First-principles data

Crystal, Symmetry, System, Functional, Calculated bandgap energy [eV]
C4H5N3Se5, P-1, -, GW (G0W0 from PBE), 1.69
InAl4As3Sb2(0 1 0), Cm, t_film = 6.3 Å, HSE12, 1.00